Q: What does DFT (r2SCAN) give for hole self-trapping in CaGa₂P₂ (P6₃/mmc) (remark: no self-trapped carrier was found)?
A: The trapping energy is 0.00 eV.

Task: estimate the DFT (r2SCAN) result for Y₂Pt₉Bi (P4/mmm).
Answer: formation energy -0.71 eV per atom

Task: estimate the r2SCAN+rVV10 result for Cs₂NaSnSb₂ (Ibam).
Answer: reflectance (450 nm) 35 %, reflectance (550 nm) 32 %, reflectance (633 nm) 28 % and reflectance (650 nm) 29 %

Q: What does LAK give for Ti₃TaIn₂ (P4/mmm) (5 GPa)?
A: The volume is 18.6 Å³ per atom.

Task: estimate the SevenNet-0 (machine-learned potential) result for NdNiSi₃ (I4mm).
Answer: elastic constant C44 28.38 GPa, Poisson's ratio (Hill average) 0.369, longitudinal speed of sound in a polycrystal 5.144 km/s, transverse speed of sound in a polycrystal 2.343 km/s and elastic Debye temperature 308.7 K

Task: estimate the DFT (r2SCAN) result for CuAl (P4/nmm).
Answer: plasma frequency 7.06 eV, rms Fermi velocity 10.7 ×10⁵ m/s, resistivity times mean free path 11.1 ×10⁻¹⁶ Ω m², lowest plasma frequency 5.94 eV, highest plasma frequency 7.57 eV and resistivity times mean free path along best axis 10.0 ×10⁻¹⁶ Ω m²

Q: What does r2SCAN+rVV10 give for rock-salt LuTe (Fm-3m)?
A: The band centre from the Fermi level (filled shells, Te 5p) is -5.11 eV.

Q: What does r2SCAN+U give for BaMn2Am2O7 (I4/mmm)?
A: The volume is 12.9 Å³ per atom.

Q: What does hybrid DFT (HSE06) give for C₆H₁₃Cl₂NO (P1̄)?
A: The theoretical band gap is 6.40 eV.

Q: What does DFT (r2SCAN) give for TiV₂Se₄ (Fdd2)?
A: The electron density of states mass is 3.3 m_e, the effective density of conduction states at 300 K is 1.5e+20 per cm³, the distance to the next conduction band of its spin is 0.04 eV, the hole mass is 2.3 m_e, the hole density of states mass is 4.6 m_e and the effective density of valence states at 300 K is 2.5e+20 per cm³.

Task: estimate the DFT (r2SCAN) result for SrPdSi₂ (Cmcm).
Answer: states at the Fermi level 0.41 per eV per atom

Q: What does PBE0, of the electrons alone, at long wavelengths give for Mg₂Ti₃O₈ (P1)?
A: The birefringence is 0.200 and the refractive index is 2.102.

Q: What does DFT (r2SCAN) give for Y₃Rh₂Au (P4/mmm)?
A: The width of hyperbolic range is 0.00 eV and the mean interband ε2 from 800 to 2500 nm is 27.

Task: estimate the DFT (r2SCAN) result for Cu₂CdSiTeS₃ (Cm).
Answer: largest Pockels coefficient 4.96 pm/V, largest n3r 114 pm/V and largest n3r over the permittivity along the field 10.7 pm/V

Task: estimate the r2SCAN+rVV10 result for a configurationally random alloy of CdTe₀.₂₅₇S₀.₇₄₃ (F4̄3m).
Answer: mixing energy 21.0 meV/atom, interaction parameter 0.220 eV per shared site, density 5.16 g/cm³ and volume above Vegard's law -0.5 %

Q: What does r2SCAN+rVV10 give for the W (110)–K2NiF4-type Sr₂TiO₄ (001) interface (remark: the interface didn't stay intact)?
A: The spacing is 2.29 Å.

Q: What does rev-vdW-DF2 give for LaRh₂PtB (P4/mmm)?
A: The theoretical band gap is 0.00 eV.

Task: estimate the DFT (r2SCAN) result for ScTiCu₄ZnGa (P4/mmm).
Answer: plasma frequency 4.17 eV, rms Fermi velocity 5.19 ×10⁵ m/s, resistivity times mean free path 15.4 ×10⁻¹⁶ Ω m², lowest plasma frequency 4.14 eV, highest plasma frequency 4.22 eV and resistivity times mean free path along best axis 15.2 ×10⁻¹⁶ Ω m²

Q: What does r2SCAN+rVV10 give for Rb₂AgSnBr₅ (Cmc2₁)?
A: The electron mass (along a) is 0.29 m_e, the electron mass (along c) is 1.6 m_e and the electron mass (along b) is 36 m_e.

Q: What does DD-RSH-CAM with spin-orbit coupling give for Y₃ScS₆ (R3̄)?
A: The theoretical band gap is 4.01 eV.

Q: What does DFT (r2SCAN) give for KBrF₆ (R3̄m)?
A: The field gradient Vzz (K) is 0.48 ×10²¹ V/m², the field gradient's asymmetry (K) is 0.00, the quadrupole coupling size (K) is 0.704 MHz, the highest NQR line (K) is 0.352 MHz, the field gradient Vzz (Br) is 1.44 ×10²¹ V/m² and the field gradient's asymmetry (Br) is 0.00.

Q: What does DFT-PBEsol give for ordered RbMg₀.₅Cd₀.₅As (P4̄m2)?
A: The lowest optical phonon at the zone centre (negative if imaginary) is 68.70 cm⁻¹, the mean lattice thermal conductivity at 300 K is 2.362 W/(m K), the lattice thermal conductivity across the c axis at 300 K is 3.044 W/(m K), the lattice thermal conductivity along the c axis at 300 K is 0.999 W/(m K) and the mean lattice thermal conductivity at 300 K with a single isotope of each element is 2.379 W/(m K).

Task: estimate the r2SCAN+rVV10 result for a configurationally random alloy of Pb₀.₈₅₇Cd₀.₁₄₃Te (Fm3̄m).
Answer: mixing energy 6.0 meV/atom, interaction parameter 0.098 eV per shared site, density 8.03 g/cm³ and volume above Vegard's law 0.0 %

Task: estimate the r2SCAN+rVV10 with HSE06 band edges result for H in an interstitial position (Hᵢ) in Pd₃P₂S₈ (P3̄m1) (remark: further charges may be stable).
Answer: zero phonon line (hole capture at charge -1) 1.71 eV, relaxation energy (hole capture at charge -1) 0.63 eV, mean phonon energy (hole capture at charge -1) 28 meV, lower bound on the Huang Rhys factor (hole capture at charge -1) 22.6, classical barrier to nonradiative capture (hole capture at charge -1) 0.47 eV and emission peak if radiative (hole capture at charge -1) 1.09 eV

Q: What does DFT (r2SCAN) give for Sc₄Rh₂PtGa (R3̄m)?
A: The width of hyperbolic range is 0.00 eV and the mean interband ε2 from 800 to 2500 nm is 33.

Q: What does DFT-PBEsol give for Ca₃PbH₂ (Cmcm) (remark: doubtful: the gap is so narrow that the bands may be crossed or inverted)?
A: The theoretical band gap is 0.04 eV.

Q: What does DFT (r2SCAN) give for BaAg₂Zn₅ (Immm)?
A: The resistivity times mean free path along worst axis is 18.7 ×10⁻¹⁶ Ω m².

Q: What does DFT-PBEsol give for NaLuPo₂ (R3̄m) (uniaxial [112̄0] strain of +0.8%)?
A: The lowest optical phonon at the zone centre (negative if imaginary) is 68.93 cm⁻¹.

Q: What does DFT-PBEsol give for SrSi (R-3m)?
A: The resistivity at 300 K is 19.3 μΩ cm.

Q: What does DFT (r2SCAN) give for HfZrTiPd₄P₄ (Pm) (remark: metallic, and in good metals electrons carry most of the heat)?
A: The bulk over shear modulus is 2.23, the longitudinal sound speed is 5.51 km/s, the transverse sound speed is 2.92 km/s, the mean sound speed is 3.26 km/s, the Debye temperature is 384 K and the minimum lattice thermal conductivity is 0.99 W/(m K).

Task: estimate the r2SCAN+rVV10 result for Na3Ca3AlSb4 (P63mc).
Answer: isochoric specific heat at 298 K 0.373 J/(g K)

Task: estimate the r2SCAN+U result for K3ZnMn2F9 (P-3m1).
Answer: net magnetic moment 0.00 μB per atom